Simulation summary

At the vdW-DF-cx level, the (010) surface of LaPtAuAl5 in Imm2 (10.9 Å film) shows a workfunction of 3.9 eV.

At the r2SCAN level, the (110) surface of β-Ti3Au in Pm-3n (ending in Ti over Ti and Ti) shows a workfunction of 3.4 eV.

At the r2SCAN level, the (111) surface plane of FeSi-type CoSi (top layer half a plane of Si, then Co) shows a workfunction of 4.8 eV. In the lab, CoSi (P213) shows a work function of 4.87 eV (polycrystal).

According to vdW-DF2, the (100) surface of Ir3Pt in I4/mmm (3.8 Å film) has a workfunction of 5.6 eV.

At the r2SCAN level, the (001) surface plane of AlNi6V3 in P21/m shows a workfunction of 4.0 eV.

According to r2SCAN, the (0001) surface plane of Mo3N2 in R-3m (top layer Mo, then N) has a workfunction of 4.7 eV.

According to LDA, the (100) surface plane of AlAs2Ga in Imm2 (film thickness 3.7 Å) has a workfunction of 5.5 eV.

According to HSE06, the (11-20) surface plane of Cu3Ir in R-3m (film thickness 3.9 Å) has a workfunction of 4.4 eV.

According to r2SCAN, the (111) surface plane of BiPdSe in P213 (top layer 3 Se, then 3 Bi) has a workfunction of 5.3 eV.

According to r2SCAN, the (110) surface of NiPdSi2 in Pmc21 (ending in Si over Si and NiPd) has a workfunction of 4.8 eV.

According to r²SCAN+rVV10, the (110) surface plane of GeNbRh in F-43m has a workfunction of 4.3 eV.

At the r²SCAN+SOC level, the (100) surface plane of BaGe2MgPt in I-4m2 (film thickness 8.8 Å) shows a workfunction of 3.3 eV.

According to r2SCAN, the (112) surface of ZrAs2 in I4/mcm has a workfunction of 4.5 eV.

At the r2SCAN level, the (111) surface plane of antiperovskite CSm3Tl (top layer Sm3Tl, then C) shows a workfunction of 3.5 eV.

According to LDA, the (110) surface plane of BaPt2Sb2 in C2/m (film thickness 4.8 Å) has a workfunction of 3.1 eV.

According to r2SCAN, the (001) surface plane of NbSc2 in C2/m (top layer ScNb, then ScNb) has a workfunction of 3.9 eV.

At the PBEsol level, a film, in (0001) orientation, of Ni2Sn3 (approximately 12 Å thick, with In on the outermost Sn sites) shows a workfunction of 3.9 eV.

At the r2SCAN level, the (0001) surface plane of Ta in P63/mmc (film thickness 9.3 Å) shows a workfunction of 3.3 eV. In experiments on Ta (Im-3m), the work function is 4.12 eV (mean of several measurements).

At the r2SCAN level, the (001) surface of Cu3SbSe4 in I-42m (ending in half a plane of Cu over 2 Se) shows a workfunction of 4.9 eV.

At the r2SCAN level, the (100) surface plane of CdCo3N in Pm-3m (top layer CoCd, then Co2N) shows a workfunction of 4.7 eV.

At the r2SCAN level, the (112) surface plane of Ni3Sn4 in C2/m (nonmagnetic calculation) shows a workfunction of 4.4 eV.

At the HSE12s level, the (010) surface of BaCu2Ga5 in Immm (10.6 Å film) shows a workfunction of 4.0 eV.

At the r2SCAN level, the (332) surface of MnFe8 in I4/mmm shows a workfunction of 4.1 eV.

At the r²SCAN+SOC level, the (100) surface of TiAgAl2 in I-4m2 (9.7 Å film) shows a workfunction of 4.2 eV.